First-principles data

According to r2SCAN, Sn<sub>2</sub>Ga<sub>2</sub>BaCs (space group P6<sub>3</sub>/mmc) has a total magnetic moment per formula unit of 0.00 μB.

At the r2SCAN level, CdTi<sub>3</sub>O (space group Pm-3m) shows a net moment per formula unit of 0.00 μB.

At the r2SCAN level, B2 silver chloride shows a net magnetic moment of 0.00 μB/formula unit.

According to LDA, MnGaSn (space group P4/nmm) (remark: other calculations of this phase find no net moment) has a total magnetic moment of 1.58 μB/formula unit.

At the PBE+U level, NiNaKF<sub>4</sub> (space group I4mm) (remark: another spin order may be lower) shows a net magnetic moment of 2.00 μB/formula unit.

According to r2SCAN, Fe<sub>3</sub>Mg<sub>5</sub>H<sub>20</sub> (space group I-4) has a total spin moment of 0.00 μB per formula unit.

According to LDA (VWN), SnFeIr<sub>2</sub> (space group Fm-3m) (remark: another spin order may be lower) has a total spin moment of 3.60 μB per formula unit.

According to PBEsol+SOC, CeAuGe (space group P63mc) (remark: other calculations of this phase find no net moment) has a magnetic moment of 0.96 μB per formula unit.

At the r²SCAN+rVV10 level, Zr5Sb3S (space group P63/mcm) shows a total spin moment of 0.00 μB/formula unit.

According to r2SCAN, andalusite-type Al<sub>2</sub>GeO<sub>5</sub> has a magnetic moment of 0.00 μB per formula unit.

At the r2SCAN level, MnNiS<sub>2</sub> (space group Pmc2<sub>1</sub>) shows a magnetic moment of 3.0 μB per formula unit.

At the r2SCAN level, VNbO<sub>4</sub> (space group I4<sub>1</sub>md) shows a magnetic moment per formula unit of 2.00 μB.

According to r2SCAN, Ir<sub>2</sub>Ni<sub>6</sub>Si (space group C2/m) has a total spin moment of 4.13 μB/formula unit.

According to r2SCAN, Tl<sub>3</sub>SeF (space group R3c) has a total magnetic moment of 0.00 μB/formula unit.

According to r2SCAN, La<sub>2</sub>BiV<sub>2</sub>O<sub>12</sub>P (space group C2/c) has a net moment per formula unit of 0.00 μB.

According to PBEsol, Pt<sub>2</sub>RhNi<sub>3</sub> (space group P3m1) (remark: another spin order may be lower) has a net magnetic moment of 3.17 μB per formula unit.

At the r2SCAN level, YAsOSe<sub>2</sub> (space group C2/c) shows a magnetic moment per formula unit of 0.00 μB.

At the BLYP level, Pb<sub>2</sub>V<sub>3</sub>O<sub>18</sub>Se<sub>5</sub> (space group Pnma) (remark: it relaxed far from the starting structure; in its own antiferromagnetic order) shows a net moment per formula unit of 0.00 μB.

At the PBE level, Tl<sub>2</sub>PtSr (space group Cmcm) shows a magnetic moment of 0.00 μB per formula unit.

According to r2SCAN, LaCaCsTe<sub>3</sub> (space group Cmcm) has a magnetic moment of 0.00 μB per formula unit.

According to r²SCAN+rVV10, magnesium dodecaboride (space group Fm-3m) has a total magnetic moment of 0.00 μB per formula unit.

At the PBEsol level, Co<sub>2</sub>KSb<sub>2</sub> (space group I4/mmm) shows a magnetic moment per formula unit of 0.00 μB.

According to r²SCAN+U, Cr2GeO5 (space group Cc) has a total magnetic moment of 0.00 μB per formula unit.

At the PBEsol level, B2 CoGa (space group Pm-3m) shows a magnetic moment of 0.00 μB per formula unit.